compound, theory, remark, result, lab value
Hf(0001) (P63/mmc)/ZnGa2Se4(100) (I-4) interface, r²SCAN+rVV10, this method failed a lab check: work of separation, work of interfacial separation 2.14 J/m^2, -
Pmn21 WTe2(001) on P63mc GaN(10-10), r²SCAN+rVV10, this method failed a lab check: work of separation, work of interfacial separation 0.433 J/m^2, -
Bi2Se3(0001) (R-3m)/Cu2MgSiS4(010) (Pmn21) interface, r²SCAN+rVV10, -, work of interfacial separation 0.263 J/m^2; d_min (film–substrate) 3.35 angstrom; interface dipole barrier 0.0615 eV, -
"R-3m Sr2NI(10-14) on I-42d CuInSe2(110), fit 2", r²SCAN+rVV10, -, work of interfacial separation 0.689 J/m^2; d_min (film–substrate) 2.11 angstrom; interface dipole barrier -1.92 eV, -
Bi2Se3O10(100) (C2/c)/CuInSe2(101) (I-42d) interface, r²SCAN+rVV10, -, work of interfacial separation 0.310 J/m^2; d_min (film–substrate) 2.30 angstrom; interface dipole barrier -0.290 eV, -
TaB2(10-12) (P6/mmm)/CuAlS2(110) (I-42d) interface, r²SCAN+rVV10, this method failed a lab check: work of separation, work of interfacial separation 1.85 J/m^2, -
RuAl(111) (Pm-3m)/CaZn2P2(0001) (P-3m1) interface, r²SCAN+rVV10, this method failed a lab check: work of separation, work of interfacial separation 3.41 J/m^2, -
AlInN2(110) (Pmc21) [wurtzite (10-10)]/TlErS2(0001) (R-3m) interface, r²SCAN+rVV10, -, work of interfacial separation 0.36 J/m^2; d_min (film–substrate) 2.96 angstrom; interface dipole barrier 0.17 eV, -
YPd3(110) (Pm-3m)/ZrOS(110) (P213) interface, r²SCAN+rVV10, this method failed a lab check: work of separation, work of interfacial separation 1.82 J/m^2, -
BaO(100) (Fm-3m)/SrMg2As2(0001) (P-3m1) interface, r²SCAN+rVV10, -, work of interfacial separation 1.00 J/m^2; d_min (film–substrate) 1.97 angstrom; interface dipole barrier -2.35 eV, -
Pt3Te4(0001) (R-3m)/HfS3(001) (P21/m) interface, r²SCAN+rVV10, this method failed a lab check: work of separation, work of interfacial separation 0.34 J/m^2, -
NaLuS2(10-14) (R-3m)/NaTmS2(10-14) (R-3m) interface, r²SCAN+rVV10, -, work of interfacial separation 1.31 J/m^2; d_min (film–substrate) 2.68 angstrom; interface dipole barrier 0.04 eV, -
Cmcm NbB(111) on R-3m GeSb2Te4(0001), r²SCAN+rVV10, this method failed a lab check: work of separation, work of interfacial separation 1.47 J/m^2, -
CuPd(110) on a C-terminated MoC(0001) substrate, r²SCAN+rVV10, -, "work of separation (WoS) 4.63 J/m^2; min(W_sep, 2γ_metal) 3.90 J/m^2; angle of contact 0 deg; separation between the metal and substrate slabs 1.51 angstrom", -
Ni(111) on a quartz-type SiO2(0001) substrate, r²SCAN+rVV10, this method failed a lab check: a work of adhesion's change between two substrates, "work of separation (WoS) 0.34 J/m^2; min(W_sep, 2γ_metal) 0.34 J/m^2; angle of contact 150 deg", "Ni on SiO2: work of adhesion 1.02 J/m² (liquid metal, sessile drop)"
Ni3P(110) (I-4)/MgO(100) (Fm-3m) interface, r²SCAN+rVV10, this method failed a lab check: work of separation, work of interfacial separation 1.07 J/m^2, -